Within PET-OMat-S (machine-learned potential), hexagonal Hf4AuC2As in P-6m2, No. 187 is found to have a frequency of the lowest Γ-point optical mode (negative values denote imaginary frequencies) of 57.31 1/cm.
Within LDA, orthorhombic Co2Sn3Pb in Fmm2, No. 42 (at 8 GPa) is found to have a frequency of the lowest Γ-point optical mode (negative values denote imaginary frequencies) of 105.9 1/cm.
alpha-titanium in P6_3/mmc, No. 194 was studied in vdW-DF, where its frequency of the lowest Γ-point optical mode (negative values denote imaginary frequencies) equals 128.9 1/cm.
Within PET-OMat-S+D3(BJ) (machine-learned potential), GaPSiSe in P3m1 is found to have a frequency of the lowest Γ-point optical mode (negative values denote imaginary frequencies) of 71.37 1/cm.
tetragonal Na2HgSiS4 in I-42m, No. 121 (-3% uniaxial strain along [110]) was studied in PET-OMAD-S (machine-learned potential), where its frequency of the lowest Γ-point optical mode (negative values denote imaginary frequencies) equals 32.32 1/cm.
Within HSE03+SOC, Na2HgBr2I2 in P1 is found to have a frequency of the lowest Γ-point optical mode (negative values denote imaginary frequencies) of 26.72 1/cm.
Within HSE06+D3(BJ), tetragonal sulfur in I4/mmm, No. 139 (at 3 GPa) is found to have a frequency of the lowest Γ-point optical mode (negative values denote imaginary frequencies) of 208.4 1/cm.
monoclinic K2SnMg2Te4 in C2/m, No. 12 was studied in HSE06, where its frequency of the lowest Γ-point optical mode (negative values denote imaginary frequencies) equals 19.97 1/cm.